Simulation summary

* tetragonal rhodium molybdenum oxide Rh2MoO6 in P4_2/mnm: r²SCAN + spin-orbit coupling (remark: The undoped crystal's own electrons and holes change the coefficient by 10 μV/K or more up to 10²¹ per cm³ at 300 K, up to 10²¹ at 600 K and up to 10²¹ at 900 K, and the second set's often at heavier doping and lower temperature too. Those values, of which some even have their sign reversed, hang on the overlap, and on giving electrons and holes the same relaxation time. r2SCAN can close a real gap. HSE06 gives these bands a gap of 0.63 eV) undoped electrical conductivity over relaxation time along the a axis at 300 K 25 ×10¹⁸ per Ω m s, undoped electrical conductivity over relaxation time along the a axis at 600 K 34 ×10¹⁸ per Ω m s, undoped electrical conductivity over relaxation time along the a axis at 900 K 47 ×10¹⁸ per Ω m s, c-axis electrical conductivity per relaxation time σ/τ of the undoped material at 300 K 31 ×10¹⁸ per Ω m s, c-axis electrical conductivity per relaxation time σ/τ of the undoped material at 600 K 33 ×10¹⁸ per Ω m s, c-axis electrical conductivity per relaxation time σ/τ of the undoped material at 900 K 35 ×10¹⁸ per Ω m s